First-principles data

According to r2SCAN+rVV10, Hg$_3$S$_2$I$_2$ (Imma) has a unit cell volume (56 atoms) of 1751 Å³ and a volume per atom of 31.27 Å³.
At the AM05 level, WAl$_2$ (Fm-3m) shows a unit cell volume of 221.8 Å³, a number of formula units Z of 4 and a volume per atom of 18.48 Å³.
At the r²SCAN level, Cu$_8$P (I4/mmm) shows a unit cell volume of 208.1 Å³, a number of formula units Z of 2 and a volume per atom of 11.56 Å³.
At the HSE06+D3 level, CsPrZnTe$_3$ (Cmcm) shows a unit cell volume of 852.2 Å³, a number of formula units Z of 4 and a volume per atom of 35.51 Å³.
At the r2SCAN+rVV10 level, LiInBr$_4$ (I-4) shows a unit cell volume of 373.8 Å³ and a number of atoms in the cell of 12.
According to LDA, Li$_4$Mn$_3$NiO$_8$ (R-3m) (remark: not the ground state) has a unit cell volume (hexagonal axes, 48 atoms) of 381.6 Å³ and a volume per atom of 7.949 Å³.
At the r2SCAN+rVV10 level, Ba$_7$Bi$_2$Te$_4$ (P1) shows a unit cell volume (Z = 1) of 565.4 Å³.
At the Stillinger-Weber (force field) level, ordered Cd$_{0.8}$Zn$_{0.2}$S$_{0.2}$Te$_{0.8}$ (R3m) shows a unit cell volume (hexagonal axes, 30 atoms) of 925.6 Å³ and a volume per atom of 30.85 Å³.
According to PBE+D3(BJ), NbReS4 (P-6m2) has a unit cell volume of 106.4 Å³, a number of formula units Z of 1 and a volume per atom of 17.73 Å³.
At the GGA-PBEsol level, Fe$_3$CoPdNi (Cm) shows a unit cell volume (12 atoms) of 139.6 Å³.
According to GGA-PBE, cubic Laves phase NbCo$_2$ has a unit cell volume of 304.8 Å³ and a number of atoms in the cell of 24.
At the MACE-MPA-0+D3(BJ) (machine-learned potential) level, ordered AuAlS$_{1.5}$Se$_{0.5}$ (C2) shows a unit cell volume of 337.2 Å³ and a number of atoms in the cell of 16.
At the r²SCAN level, LiMo$_2$Al$_5$ (P4/mmm) shows a unit cell volume of 116.8 Å³ and a number of formula units Z of 1.
At the MACE-MPA-0 (machine-learned potential) level, TaTi$_2$ (P6$_3$/mmc) (remark: doubtful: it relaxed to a cell whose proportions differ from the given one's by over 8%) shows a unit cell volume of 206.8 Å³, a number of atoms in the cell of 12 and a volume per atom of 17.23 Å³.
According to r2SCAN+rVV10, Na6HCl3 (P4mm) has a unit cell volume of 235.1 Å³ and a number of formula units Z of 1.
According to r2SCAN+U, Sr2MnTeO6 (P21/c) has a unit cell volume (Z = 2) of 260.8 Å³.
According to GGA-PBE, Sr2PtBi (Cmcm) has a unit cell volume (Z = 4) of 521.8 Å³.
At the GGA-PBE level, In5Ga2Sb7 (R3m) shows a unit cell volume (hexagonal axes) of 1472 Å³ and a number of formula units Z of 3.
At the PET-OMAD-S (machine-learned potential) level, cubic perovskite BaNbO$_3$ shows a unit cell volume (5 atoms) of 67.90 Å³ and a volume per atom of 13.58 Å³.
At the r²SCAN level, C8N8Ni2W (No. 140) shows a unit cell volume of 1492 Å³ and a number of atoms in the cell of 76.
At the SevenNet-l3i5 (machine-learned potential) level, Mn$_8$Si (I4/mmm) shows a unit cell volume of 197.4 Å³, a number of formula units Z of 2 and a volume per atom of 10.97 Å³.
At the r2SCAN+rVV10 level, FrLi$_3$Te$_2$ (C2/m) shows a unit cell volume of 730.1 Å³, a number of formula units Z of 4 and a volume per atom of 30.42 Å³.
At the GGA-PBE level, K$_5$Mn$_6$Sb$_6$ (Cmm2) shows a unit cell volume of 1023 Å³, a number of formula units Z of 2 and a volume per atom of 30.10 Å³.
According to vdW-DF2, Ni$_2$Cu$_2$InSn (I4mm) has a unit cell volume of 202.6 Å³ and a number of formula units Z of 2.